Calculated properties

Q: What does DFT-HSE06 give for FeIrRhGe (F-43m) (remark: doubtful: the cells may be in different spin or electronic states, so their differences needn't come from the stated change)?
A: The wavenumber of the lowest-lying optical phonon at the Brillouin zone centre (negative if imaginary) is -194.7 cm⁻¹.

Q: What does vdW-DF2 give for AlSc₃Ru₂ (P4/mmm, tetragonal)?
A: The wavenumber of the lowest-lying optical phonon at the Brillouin zone centre (negative if imaginary) is 99.55 cm⁻¹.

Task: estimate the PET-MAD-S 1.6 (machine-learned potential) result for Pb₂CdS₃ (Immm, orthorhombic) (under biaxial strain of +3% in the (001) plane).
Answer: wavenumber of the lowest-lying optical phonon at the Brillouin zone centre (negative if imaginary) -69.44 cm⁻¹

Q: What does DFT-PBEsol give for Sr4Sb2O (I4mm) (-2% uniaxial strain along [001])?
A: The wavenumber of the lowest-lying optical phonon at the Brillouin zone centre (negative if imaginary) is 44.06 cm⁻¹.

Task: estimate the DFT-r2SCAN result for Ba₂SrW₂O₉ (R-3m, rhombohedral) (+1.12% shear deformation between [1-100] and [0001]).
Answer: wavenumber of the lowest-lying optical phonon at the Brillouin zone centre (negative if imaginary) -27.74 cm⁻¹, ε∞ (isotropic average) 4.452 and long-wavelength refractive index n∞ averaged over polarisation directions 2.110

Task: estimate the PET-OMat-S (machine-learned potential) result for Ta₆NiPt (Pm-3, cubic).
Answer: wavenumber of the lowest-lying optical phonon at the Brillouin zone centre (negative if imaginary) 79.74 cm⁻¹

Q: What does rVV10 give for BiSeI (P63mc)?
A: The wavenumber of the lowest-lying optical phonon at the Brillouin zone centre (negative if imaginary) is 18.85 cm⁻¹.

Task: estimate the DFT-r2SCAN result for CuGeF₆ (P-1, triclinic).
Answer: wavenumber of the lowest-lying optical phonon at the Brillouin zone centre (negative if imaginary) 119.4 cm⁻¹